DFT results

Compound; Symmetry; Case; Theory; Remark; Result; measured
SnCrLaCaO6; Pc, #7; -; r2SCAN+U; without LO-TO splitting; top zone-centre optical mode 718 cm-1; -
ZnBa2SeO6; Fm-3m, #225; -1.2% biaxial strain parallel to (001); vdW-DF3-opt1; -; lowest zone-centre optic mode frequency (negative when imaginary) 96.78 cm-1; -
CrRu4 intermetallic; I4/m, #87; -; r²SCAN; -; volume per atom 13 Å³/atom; -
InTaO4; Cmmm; electrons; r2SCAN+SOC; -; "highest power factor normalised by the relaxation time at 300 K with a Seebeck coefficient of magnitude no less than 100 microvolts per K 3.9 ×10¹⁰ W/(m K² s); highest power factor normalised by the relaxation time at 600 K with a Seebeck coefficient of magnitude no less than 100 microvolts per K 14 ×10¹⁰ W/(m K² s)"; -
BiSrO2Cl; Cmcm, #63; temperature: 600 K; r²SCAN; -; "a-axis lattice thermal conductivity of a single 100 nm grain 1.5 W/mK; single-grain lattice thermal conductivity κl (b axis, 100 nm grain) 0.45 W/mK; c-axis κph within one 100 nm crystallite 2.4 W/mK"; -
HfNbGa6 intermetallic; P4/mmm, #123; -; r²SCAN; -; "ħω_p (intraband, unscreened) 3.45 eV; lowest bare plasma energy over all polarisations 3.06 eV; energy of the lowest-lying plasmon 15.71 eV; solar energy absorption of an opaque layer 46 %; visible light transmission (VLT) through a 10 nm film 14 %; spectral width of the indefinite-permittivity range 0.00 eV"; -
SrRuO3 (SRO); Cmmm, #65; -; r²SCAN; -; net magnetization 0.0 μB per atom; SrRuO3 (orthorhombic): saturation moment per atom 0.28 μB (low temperature)
ordered Hf0.5Zr0.25Ti0.25O2; Pmm2, #25; -; r²SCAN; -; calculated band gap 3.9 eV; -
Sc6PtBi2 intermetallic; P-62m, #189; -; r²SCAN; -; net magnetization 0.5 μB per atom; -
TiSi(110)/TiGa3(001) stack, coincidence cell 2; -; -; r2SCAN+rVV10; -; "work of separation 2.59 J/m2; shortest interfacial contact distance 2.42 angstrom; contact potential difference -0.228 eV"; -
ordered Ni3Ga0.75Al0.25; P4/mmm, #123; -; r2SCAN+SOC; -; "magnetic anisotropy energy (MAE) 0.0003 meV per magnetic atom; μ₀M_spin 0.25 T"; -
Rb2Li14Pb3O14; Immm; Cr on Li's site, site 8l at 0 0.35 0.27; r2SCAN with HSE06 band edges; further charges may be stable; "(4+/3+) level's depth below the conduction band minimum 3.05 eV; (3+/2+) level relative to the valence band maximum 2.05 eV; (3+/2+) level's depth below the conduction band minimum 1.37 eV; (2+/+) level relative to the valence band maximum 2.65 eV; (2+/+) level's depth below the conduction band minimum 0.78 eV"; -
SnFeSe2O6; P21/c, #14; -; r2SCAN+U+rVV10; -; net magnetization 0.0 μB per atom; -
ordered Hf0.25Zr0.75O2; P1, #1; interstitial Zr, at the allowed chemical potentials that minimize its formation energy; r2SCAN with HSE06 band edges; further charges may be stable; "formation energy in the +3 charge state with the Fermi level at the valence band maximum -5.85 eV; formation energy in the +2 charge state with the Fermi level at the valence band maximum -2.49 eV; formation energy in the +1 charge state with the Fermi level at the valence band maximum 1.14 eV; formation energy in the 0 charge state with the Fermi level at the valence band maximum 5.11 eV"; -
Rh2ZnIn intermetallic; P4/mmm, #123; -; r²SCAN; -; "mean atoms-in-molecules (AIM) basin volume for Rh 17.1 Å³; mean atoms-in-molecules (AIM) basin volume for Zn 11.0 Å³; mean atoms-in-molecules (AIM) basin volume for In 14.2 Å³"; -
Hf6NbZn5 intermetallic; Immm, #71; -; r²SCAN; -; "orbital-resolved DOS at EF for Hf 5d (eV⁻¹ per Hf atom) 1.11; orbital-resolved DOS at EF for Nb 4d (eV⁻¹ per Nb atom) 0.89; orbital-resolved DOS at EF for Zn 3d (eV⁻¹ per Zn atom) 0.022"; -